DFT results

Compound; Symmetry; Method; Remark; Result
Ba4Ir3NbO12; R-3m; DFT (r2SCAN); -; "field gradient Vzz (Nb) 2.64 ×10²¹ V/m²; field gradient's asymmetry (Nb) 0.00; quadrupole coupling size (Nb) 20.4 MHz; highest NQR line (Nb) 3.40 MHz"
VMoMn2Si2; P-62m; DFT (r2SCAN); -; energy of formation -0.42 eV/atom
CsRbLi2SiO4; No. 2; DFT (r2SCAN); doubtful: two programs disagree under PBEsol; hole mass (harmonic mean over directions) 3.973 m_e
BaPd2SnSe4; No. 121; r2SCAN+rVV10; -; "unscreened plasma energy of free electrons 1.80 eV; least unscreened plasma energy over polarisations 1.18 eV; lowest plasmon 13.96 eV; sunlight absorbed by an opaque piece 65 %; daylight through a 10 nm film 50 %; width of hyperbolic range 0.00 eV"